| formula | space group | theory | result |
|---|---|---|---|
| C12H14N2O3 | No. 2 | r²SCAN+rVV10 | electrons per atom (filled shells, C 2p) 2.8; band centre from the valence band top (filled shells, C 2p) -5.13 eV; electrons per atom (filled shells, H 1s) 0.7; band centre from the valence band top (filled shells, H 1s) -5.40 eV; electrons per atom (filled shells, O 2p) 4.4; band centre from the valence band top (filled shells, O 2p) -3.79 eV |
| La2RuZn2 | No. 12 | r²SCAN | electrons per atom (filled shells, Zn 3d) 9.9; band centre from the Fermi level (filled shells, Zn 3d) -7.24 eV |
| CaMg30NiO32 | No. 123 | r²SCAN+U | electrons per atom (filled shells, Ni 3d) 8.2; band centre from the valence band top (filled shells, Ni 3d) -2.69 eV; electrons per atom (filled shells, O 2p) 5.5; band centre from the valence band top (filled shells, O 2p) -2.64 eV |
| Rb3BrCl6 | No. 55 | r²SCAN+rVV10 | electrons per atom (filled shells, Rb 4p) 6.0; band centre from the valence band top (filled shells, Rb 4p) -8.95 eV; electrons per atom (filled shells, Br 4p) 4.3; electrons per atom (filled shells, Cl 3p) 5.5; band centre from the valence band top (filled shells, Cl 3p) -1.43 eV |
| BaPtTaO6 | No. 149 | r²SCAN | electrons per atom (filled shells, Ba 5p) 5.9; band centre from the Fermi level (filled shells, Ba 5p) -10.81 eV; electrons per atom (filled shells, Pt 5d) 7.3; band centre from the Fermi level (filled shells, Pt 5d) -4.36 eV; electrons per atom (filled shells, Ta 5d) 2.3; band centre from the Fermi level (filled shells, Ta 5d) -4.19 eV |
| Y2Au8Ga | No. 71 | r²SCAN | electrons per atom (filled shells, Y 4d) 2.2; band centre from the Fermi level (filled shells, Y 4d) -3.22 eV; electrons per atom (filled shells, Au 5d) 9.7; band centre from the Fermi level (filled shells, Au 5d) -4.72 eV; electrons per atom (filled shells, Ga 4s) 1.4; band centre from the Fermi level (filled shells, Ga 4s) -7.07 eV |
| Rb2SiSe2S | No. 12 | r²SCAN+rVV10 | electrons per atom (filled shells, Rb 4p) 6.0; band centre from the valence band top (filled shells, Rb 4p) -10.21 eV; electrons per atom (filled shells, Si 3p) 2.2; electrons per atom (filled shells, Se 4p) 4.9; band centre from the valence band top (filled shells, Se 4p) -1.14 eV; electrons per atom (filled shells, S 3p) 4.7 |
| eldfellite (NaFe(SO4)2) | - | r²SCAN+U | electrons per atom (filled shells, Fe 3d) 5.6; band centre from the valence band top (filled shells, Fe 3d) -6.03 eV; electrons per atom (filled shells, S 3p) 1.2; band centre from the valence band top (filled shells, S 3p) -6.24 eV; electrons per atom (filled shells, O 2p) 4.9; band centre from the valence band top (filled shells, O 2p) -3.05 eV |
| LaCmO2Br2 | No. 99 | r²SCAN+rVV10 | electrons per atom (filled shells, Cm 5f) 7.1; band centre from the valence band top (filled shells, Cm 5f) -0.78 eV; electrons per atom (filled shells, O 2p) 4.7; band centre from the valence band top (filled shells, O 2p) -1.89 eV; electrons per atom (filled shells, Br 4p) 5.4; band centre from the valence band top (filled shells, Br 4p) -1.76 eV |
| LaY9Si8 | No. 4 | r²SCAN | electrons per atom (filled shells, La 5d) 2.3; band centre from the Fermi level (filled shells, La 5d) -2.07 eV; electrons per atom (filled shells, La 4f) 0.1; band centre from the Fermi level (filled shells, La 4f) -1.62 eV; electrons per atom (filled shells, Y 4d) 2.1; band centre from the Fermi level (filled shells, Y 4d) -2.11 eV |
| Ba3Sr3As2P4 | No. 189 | r²SCAN+rVV10 | electrons per atom (filled shells, Ba 5p) 6.0; band centre from the valence band top (filled shells, Ba 5p) -13.25 eV; electrons per atom (filled shells, As 4s) 1.8; band centre from the valence band top (filled shells, As 4s) -9.84 eV; electrons per atom (filled shells, As 4p) 4.5; band centre from the valence band top (filled shells, As 4p) -1.82 eV |
| La2CoNi3 | No. 166 | r²SCAN | electrons per atom (filled shells, Co 3d) 7.8; band centre from the Fermi level (filled shells, Co 3d) -1.85 eV |
| Ni2CoTi3(PO4)6 | No. 1 | r²SCAN+U | electrons per atom (filled shells, P 3p) 1.0; band centre from the valence band top (filled shells, P 3p) -6.68 eV; electrons per atom (filled shells, O 2p) 5.0; band centre from the valence band top (filled shells, O 2p) -4.47 eV |
| Mg5Pd4Cu | No. 123 | r²SCAN | electrons per atom (filled shells, Pd 4d) 9.7; band centre from the Fermi level (filled shells, Pd 4d) -3.26 eV; electrons per atom (filled shells, Cu 3d) 9.9; band centre from the Fermi level (filled shells, Cu 3d) -3.06 eV |
| Tl2TeI8 | No. 12 | r²SCAN+rVV10 | electrons per atom (filled shells, Tl 6s) 1.8; band centre from the valence band top (filled shells, Tl 6s) -4.43 eV; electrons per atom (filled shells, Tl 6p) 1.2; electrons per atom (filled shells, Te 5s) 2.0; band centre from the valence band top (filled shells, Te 5s) -11.61 eV; electrons per atom (filled shells, Te 5p) 3.2 |
| Li2NiO2 | P-3m1 | r²SCAN+U | electrons per atom (filled shells, Ni 3d) 8.2; band centre from the valence band top (filled shells, Ni 3d) -2.69 eV; electrons per atom (filled shells, O 2p) 5.4; band centre from the valence band top (filled shells, O 2p) -2.37 eV |